Computed values

Task: estimate the r2SCAN result for NbPd₆Ag in P4/mmm.
Answer: formation energy -0.3 eV/atom

Q: What does PET-OMAD-S (machine-learned potential) give for CuHg₂AlS₄ in I4̄?
A: The elastic constant C44 is 31.63 GPa, the Poisson's ratio (Hill average) is 0.359, the longitudinal speed of sound in a polycrystal is 4.068 km/s, the transverse speed of sound in a polycrystal is 1.905 km/s and the elastic Debye temperature is 230.3 K.

Task: estimate the r2SCAN result for Sc₅MgCu₄ in P4/mmm.
Answer: resistivity times mean free path along worst axis 17.8 ×10⁻¹⁶ Ω m²

Task: estimate the r2SCAN result for AuAl2 on InP(001).
Answer: interface energy 0.70 J/m²

Task: estimate the r2SCAN+rVV10 result for LaCuSnTeSe₂ in Cmcm.
Answer: formation energy -1.0 eV/atom

Q: What does r2SCAN give for BaGaH₅ in P2₁?
A: The strongest Raman line is 1871 cm-1, the strongest Raman line percent of area is 25, the strongest Raman line efficiency is 430 ×10⁻⁹ per cm per sr, the total Raman efficiency is 1800 ×10⁻⁹ per cm per sr and the mean electronic permittivity is 3.71.

Task: estimate the r2SCAN result for TiIrPdCu in F4̄3m.
Answer: plasma frequency 3.29 eV, rms Fermi velocity 4.75 ×10⁵ m/s and resistivity times mean free path 22.8 ×10⁻¹⁶ Ω m²

Task: estimate the r2SCAN result for CaPt2Ga in R-3m.
Answer: mean Bader charge (Ca) 1.42 e, mean Bader charge (Pt) -0.98 e and mean Bader charge (Ga) 0.54 e

Task: estimate the r2SCAN result for CaRu2Sb2 in I4/mmm.
Answer: mean interband ε2 from 800 to 2500 nm 15

Q: What does PBEsol give for Mg₂ScNi₉ in R3̄m (+2% biaxial strain parallel to (0001))?
A: The density of states within about 0.4 eV of the Fermi level is 1.088 states/eV per atom, the spin polarisation near the Fermi level is -16.02 %, the largest spin moment on one atom is 0.221 μB, the energy relative to the unstrained cell is 8.592 meV/atom and the mean in-plane stress, positive in tension is 5.628 GPa.

Task: estimate the r2SCAN + spin-orbit coupling result for Ge₃(PO₄)F₃ in R3.
Answer: r2SCAN gap with the coupling 4.82 eV

Task: estimate the r2SCAN result for U₃Hf₂ZrN₆ in C2/m.
Answer: states at the Fermi level per eV per atom of its element (U 6d) 0.28, states at the Fermi level per eV per atom of its element (U 5f) 0.74, states at the Fermi level per eV per atom of its element (Hf 5d) 0.21, states at the Fermi level per eV per atom of its element (Zr 4d) 0.33 and states at the Fermi level per eV per atom of its element (N 2p) 0.051